Computed values

[HSE] Rb3SrCa2Cl9 in P-3m1: computed minimum direct energy gap = 6.36 eV, computed band gap including spin-orbit coupling = 6.22 eV
[HSE] TlMnF4·H2O in C2/c: computed minimum direct energy gap = 3.58 eV, computed band gap including spin-orbit coupling = 3.52 eV